Simulation summary

Formula	Space group	Functional	Magnetic moment per atom [μ_B/atom]
tetragonal Mo4MnSiB2	I4/mcm	r²SCAN	0.00